DFT results

Formula	Space group	System	Method	Remark	Result	lab value
cubic Ni$_4$AgSe$_8$	F-43m	under uniaxial strain of +1.6% in the [111] direction	PBEsol+DMFT	-	electronic heat capacity coefficient γ 24.73 mJ/(mol K²)	-
triclinic Cu$_3$Mo$_2$O$_8$(OH)$_2$	P-1	-	r2SCAN meta-GGA	-	isochoric heat capacity (50 K) 60 J/(mol K); isochoric heat capacity (100 K) 139 J/(mol K); isochoric heat capacity (200 K) 240 J/(mol K); isochoric heat capacity (298 K) 296 J/(mol K); isochoric heat capacity (600 K) 367 J/(mol K); isochoric heat capacity (1000 K) 394 J/(mol K)	-
merenskyite (PdTe$_2$)	-	-	DFT (PBEsol)	-	mean linear thermal expansion coefficient at 300 K 11.56 10⁻⁶/K; mean Grüneisen parameter at 300 K 1.385; heat capacity at constant pressure at 300 K 74.64 J/(mol K); entropy at 298.15 K 124.92 J/(mol K)	linear thermal expansion coefficient 12 10⁻⁶/K (Cd(OH)2 (C6) type, along a, 293 to 847 K, high-temperature X-ray diffraction), heat capacity 18.31 cal/(mol K) (298 K), standard entropy 126.6 J/(mol K) (hexagonal, 298 K)
tetragonal CuGa$_3$As$_2$Se$_2$	P-4m2	-	r2SCAN meta-GGA	-	mean linear thermal expansion coefficient at 300 K 7.943 10⁻⁶/K; mean Grüneisen parameter at 300 K 0.967; heat capacity at constant pressure at 300 K 188.56 J/(mol K); entropy at 298.15 K 273.12 J/(mol K)	-
NiPtH6	R-3	-	PBEsol+DMFT	-	electronic heat capacity coefficient γ 3.104 mJ/(mol K²)	-
rhombohedral K$_4$Au$_7$Ge$_2$	R-3m	-	r2SCAN meta-GGA	-	energy above hull 0.0 meV/atom; cohesive energy 3.08 eV/atom; states at Fermi level 0.23 per eV per atom; unenhanced Sommerfeld coefficient 7.2 mJ/(mol K²); density 8.14 g/cm³; formation energy with spin-orbit coupling -0.370 eV/atom	-
ScNb3O9	C2/c	-	r2SCAN, harmonic, at constant volume	-	harmonic heat capacity at 298 K by r2SCAN 243 J/(mol K)	-
monoclinic Mg$_3$Pd$_7$	C2/m	-	r2SCAN meta-GGA	-	energy above hull 9 meV/atom; cohesive energy 3.91 eV/atom; states at Fermi level 0.59 per eV per atom; unenhanced Sommerfeld coefficient 13.9 mJ/(mol K²); density 8.89 g/cm³	-
vacancy-ordered double perovskite Cs$_2$TcCl$_6$	-	-	r2SCAN+rVV10	-	isochoric heat capacity (50 K) 90.9 J/(mol K); isochoric heat capacity (100 K) 153.0 J/(mol K); isochoric heat capacity (200 K) 198.0 J/(mol K); isochoric heat capacity (298 K) 211.5 J/(mol K); isochoric heat capacity (600 K) 221.4 J/(mol K); isochoric heat capacity (1000 K) 223.2 J/(mol K)	-
cubic Y$_5$AgSe$_8$	F-43m	-	r2SCAN+rVV10	-	isochoric heat capacity (50 K) 137 J/(mol K); isochoric heat capacity (100 K) 253 J/(mol K); isochoric heat capacity (200 K) 319 J/(mol K); isochoric heat capacity (298 K) 335 J/(mol K); isochoric heat capacity (600 K) 346 J/(mol K); isochoric heat capacity (1000 K) 349 J/(mol K)	-
orthorhombic Ti$_5$CoPd$_4$	Pmm2	-	r2SCAN meta-GGA	-	energy above hull 60 meV/atom; cohesive energy 4.92 eV/atom; states at Fermi level 0.90 per eV per atom; unenhanced Sommerfeld coefficient 21.2 mJ/(mol K²); density 7.96 g/cm³	-
monoclinic Rb$_2$LaThS$_4$	P2/m	-	r2SCAN+rVV10	-	energy above hull 39 meV/atom; cohesive energy 5.12 eV/atom; states at Fermi level 0.53 per eV per atom; unenhanced Sommerfeld coefficient 10.00 mJ/(mol K²); density 4.76 g/cm³; formation energy with spin-orbit coupling -2.048 eV/atom	-
hexagonal ZrZn$_3$	P6$_3$/mmc	-	r2SCAN meta-GGA	-	energy above hull 0.0 meV/atom; cohesive energy 2.85 eV/atom; states at Fermi level 0.42 per eV per atom; unenhanced Sommerfeld coefficient 3.92 mJ/(mol K²); density 7.45 g/cm³	-
Y3Au2In	P4/mmm	-	r2SCAN meta-GGA	-	energy above hull 33 meV/atom; cohesive energy 4.42 eV/atom; states at Fermi level 0.60 per eV per atom; unenhanced Sommerfeld coefficient 8.52 mJ/(mol K²); density 8.86 g/cm³; formation energy with spin-orbit coupling -0.835 eV/atom	-
tetragonal BaAu$_2$Sn$_2$	P4/nmm	-	r2SCAN meta-GGA	-	energy above hull 0.0 meV/atom; cohesive energy 3.72 eV/atom; states at Fermi level 0.43 per eV per atom; unenhanced Sommerfeld coefficient 5.00 mJ/(mol K²); density 9.70 g/cm³; formation energy with spin-orbit coupling -0.647 eV/atom	-
rhombohedral MgHgO$_2$	R-3m	-	r2SCAN, harmonic, at constant volume	-	harmonic heat capacity at 298 K by r2SCAN 79.6 J/(mol K)	-
orthorhombic V$_2$ZnO	Cmcm	-	PBEsol+DMFT	-	electronic heat capacity coefficient γ 7.232 mJ/(mol K²)	-
γ-AgI	-	element: Ag	r2SCAN+rVV10, harmonic	-	ratio of the lowest phonon gap's upper edge to its lower (1 if there is no gap) by r2SCAN 1.16; zero-point energy by r2SCAN 14.2 meV per atom; vibrational entropy at 298 K by r2SCAN 113.2 J/(mol K); mean frequency of Ag's vibrations by r2SCAN 68 cm⁻¹; mean force constant of Ag by r2SCAN 41 N/m; root-mean-square displacement of Ag along one axis at 0 K by r2SCAN 0.0655 Å	AgI (iodargyrite, P63mc): standard entropy 115.5 J/(mol K) (298 K)
cubic Zr$_3$TaN	Pm-3m	-	r2SCAN meta-GGA	-	lowest optical phonon at the zone centre (negative if imaginary) 125.8 cm⁻¹; mean linear thermal expansion coefficient at 300 K 5.540 10⁻⁶/K; mean Grüneisen parameter at 300 K 1.315; heat capacity at constant pressure at 300 K 112.80 J/(mol K); entropy at 298.15 K 152.15 J/(mol K)	-
rhombohedral KCuRu$_2$O$_8$	R-3	-	r2SCAN meta-GGA	-	energy above hull 70 meV/atom; cohesive energy 4.32 eV/atom; states at Fermi level 0.26 per eV per atom; unenhanced Sommerfeld coefficient 7.2 mJ/(mol K²); density 4.18 g/cm³	-
amorphous Si89Al11 oxynitride with 85% N	-	-	r2SCAN+rVV10	a learned potential made the glass	vibrational entropy at 300 K 1.25 k_B per atom; zero-point energy 109 meV/atom	-
orthorhombic Zr$_4$Ru$_3$Zn	Pmmm	-	r2SCAN meta-GGA	-	energy above hull 24 meV/atom; cohesive energy 5.99 eV/atom; states at Fermi level 0.29 per eV per atom; unenhanced Sommerfeld coefficient 5.44 mJ/(mol K²); density 8.66 g/cm³	-
rhombohedral CuZnS$_2$	R3m	-	r2SCAN, harmonic	-	ratio of the lowest phonon gap's upper edge to its lower (1 if there is no gap) by r2SCAN 1.4; zero-point energy by r2SCAN 38.8 meV per atom; vibrational entropy at 298 K by r2SCAN 119.6 J/(mol K)	-
a-Ni$_{50}$W$_{10}$Ta$_6$B$_{34}$ (at.%)	-	-	r2SCAN meta-GGA	a learned potential made the glass	vibrational entropy at 300 K 2.86 k_B per atom; zero-point energy 56.2 meV/atom	-